First-principles data

We ran r²SCAN on IrPt in R-3m and found that its shear modulus is 121 GPa and its Young's modulus is 323 GPa.
When C18H14ClF3O2 in P21 is calculated with r2SCAN+rVV10, the electrons per atom (filled shells, Cl 3p) is 5.1, the band centre from the valence band top (filled shells, Cl 3p) is -3.14 eV, the electrons per atom (filled shells, F 2p) is 5.2 and the band centre from the valence band top (filled shells, F 2p) is -6.38 eV.
When a film of Te$_{2}$SO$_{7}$(010) [Pmn2$_{1}$] on TiO$_{2}$(100) [P4$_{2}$/mnm] is calculated with r2SCAN+rVV10 with HSE06 band edges, the valence offset (film less substrate) is -1.83 eV and the conduction offset (film less substrate) is -0.38 eV.
When tetragonal Ag1 As2 In3 S2 in No. 115 (at 4.5 GPa) is calculated with HSE06, the calculated band gap is 0.87 eV.